When YHfPt2 (P2_1/m) is calculated with r²SCAN, the small-sphere absorption in water over the 400–700 nm range is 20 μm²/μm³ and the small-sphere absorption in water over the 700–1350 nm range is 5.2 μm²/μm³.
We ran r²SCAN on AlCrSe3 (Pnma) (T = 300 K) and found that its median group speed of heat-carrying modes in the direction of poorest heat conduction is 1.7 km s⁻¹ and its median heat-carrier lifetime in the least thermally conductive direction is 99 ps.
When FrSbO(OH)4 (P-1) is calculated with r²SCAN, the mean atoms-in-molecules (AIM) basin volume for Fr is 39.5 Å^3, the mean atoms-in-molecules (AIM) basin volume for Sb is 9.0 Å^3, the mean atoms-in-molecules (AIM) basin volume for O is 16.8 Å^3 and the mean atoms-in-molecules (AIM) basin volume for H is 2.0 Å^3.
When YAP (yttrium monoaluminate) is calculated with HSE06+D3, the ΔE_f is -3.6 eV per atom. Experimentally, YAlO3 (Pnma) has a formation enthalpy of -1813.4 kJ/mol (perovskite, 298 K).
We ran r²SCAN on the (0001) surface plane of YMg4Al7C8 (P3m1) and found that its specific surface energy is 1.4 J m-2.
We ran r²SCAN on zinc titanium nitride (ZnTiN2) (Pna2_1) and found that its electron Fröhlich coupling constant is 0.921, its conduction-band polaron binding energy is 81 meV, its electron polaron effective mass is 1.3 m0, its valence-band Fröhlich constant is 1.60, its hole polaron stabilization energy is 142 meV and its polaron-renormalized hole effective mass is 3.8 m0.
We ran r²SCAN on Na3DyEr2S6 (C2/m) and found that its VB1–VB2 splitting is 0.00 eV.
We ran r2SCAN+rVV10 on HgSnPo (P4/nmm) and found that its cell volume per atom is 31 Å³ per atom.
We ran r2SCAN+rVV10 on a film of NiAl(110) on Tl2PtCl6(110) (remark: this method failed a lab check: work of separation) and found that its ideal work of separation (W_sep) is 0.44 J m-2.
We ran r2SCAN with HSE06's opening on a-SiO2/largely crystalline HfO2 with a layer of (Be,Sn)O_x, Be:Sn = 50:50 (remark: a learned potential made the glass) and found that its computed band gap of the slab is 3.864 eV.
We ran the RPA on the bulk modulus (on r2SCAN's orbitals) on Ni6Si2B (P-62m) and found that its RPA bulk modulus is 202 GPa.
We ran HSE06 on TlYbS2 (R-3m) and found that its computed energy gap is 1.1 eV.
When the (111) surface plane of SrRh2Ga2 (Fddd) is calculated with r²SCAN, the E_vac − E_F is 3.1 eV.
When Tl3PuF7 (Cm) is calculated with r2SCAN shifted to the HSE06 gap, the refractive index n (λ → ∞) is 1.74, the optical permittivity ε_opt is 3.03, the real refractive index (589 nm) is 1.78, the long-wavelength birefringence is 0.048, the birefringence at 589 nm is 0.057 and the Abbe number is 29.
When C32H26F10N2O4 (P-1) is calculated with r2SCAN+rVV10 shifted to the HSE06 gap, the refractive index at 589 nm for light polarized at 10° to a is 1.53, the n(589 nm) at 40° from the b axis is 1.77 and the refractive index at 589 nm at 26° to the c axis is 1.84.
When the (100) surface of Ag5SbS4 (Cmc21) (ending in S over 2 Ag, from the bulk band edges) is calculated with r²SCAN, the surface ionization potential is 5.3 eV.
When Cs2Ag2GeS4 (Fddd) is calculated with r2SCAN+rVV10, the electron effective mass is 0.38 m0.
When calcium sulphite (CaSO3) (Ama2) is calculated with r²SCAN, the elastic stiffness C11 is 123 GPa, the elastic stiffness C12 is 46.4 GPa, the elastic stiffness C13 is 69.9 GPa, the elastic stiffness C22 is 96.5 GPa, the elastic stiffness C23 is 37.9 GPa and the elastic stiffness C33 is 102 GPa.
When K4InPu3O12 (I4/mmm) is calculated with r²SCAN, the energy above the convex hull is 43 meV/atom, the energy of cohesion is 4.96 eV per atom, the ρ_calc is 6.60 g cm⁻³ and the formation energy E_f calculated with spin–orbit coupling (SOC) is -2.545 eV per atom.
When CuSnAsSe3 (P2_1/m) is calculated with r²SCAN, the energy above the convex hull is 125 meV/atom, the energy of cohesion is 3.12 eV per atom, the ρ_calc is 5.72 g cm⁻³ and the formation energy E_f calculated with spin–orbit coupling (SOC) is -0.179 eV per atom.
When MgNiB4 (Cmmm) is calculated with r²SCAN, the shear modulus μ is 119 GPa, the modulus of elasticity is 296 GPa, the Poisson's ratio σ is 0.25, the ρ_calc is 4.05 g cm⁻³, the bulk modulus −V(∂P/∂V) is 190 GPa and the A_U is 0.72.
When the BaO(100)/Sr3Ti2O7(001) interface is calculated with r2SCAN+rVV10 with HSE06 band edges, the barrier height for holes going from BaO to Sr3Ti2O7 is 0.335 eV and the barrier height for electrons going from Sr3Ti2O7 to BaO is 0.109 eV.
When ZrFeGa (Imma) is calculated with r²SCAN, the cell volume per atom is 16 Å³ per atom.
We ran r2SCAN+rVV10 on Cs5Sb2Br12 (C2/m) and found that its band center ε_4p − E_F of occupied Br states is -2.11 eV.